{"compound": "C4O2Se4", "space_group": "P21/c", "method": "SCAN", "electron effective mass m* [mₑ]": 2.47}
{"compound": "Na2CdGeSeS3", "space_group": "Cm", "method": "r²SCAN", "low-frequency dielectric constant": 15}
{"compound": "MnTaO3F", "space_group": "P-1", "method": "r²SCAN+U and HSE06", "ε_inf": 3.54, "phonon contribution to the static permittivity": 14.0, "n": 1.88, "optical birefringence": 0.113, "reflectance R (hν < E_g)": 0.094, "electronic part of the polarisability (α_el) [Å³ per formula unit]": 8.49}
{"compound": "Sb2OTe2", "space_group": "C2/m, No. 12", "system": "holes", "method": "r²SCAN with spin–orbit coupling", "remark": "The undoped crystal's own electrons and holes change the coefficient by 10 μV/K or more up to 10¹⁹ per cm³ at 300 K, up to 10²⁰ at 600 K and up to 10²⁰ at 900 K, and the second set's often at heavier doping and lower temperature too. Those values, of which some even have their sign reversed, hang on the gap, and on giving electrons and holes the same relaxation time. r2SCAN usually makes a gap too narrow. HSE06 gives these bands a gap of 0.35 eV", "thermoelectric power at 900 K and a carrier density of 1e+18 cm⁻³ [μV K⁻¹]": -90, "thermoelectric power at 900 K and a carrier density of 1e+19 cm⁻³ [μV K⁻¹]": -81, "thermoelectric power at 900 K and a carrier density of 1e+20 cm⁻³ [μV K⁻¹]": 26, "thermoelectric power at 900 K and a carrier density of 1e+21 cm⁻³ [μV K⁻¹]": 104}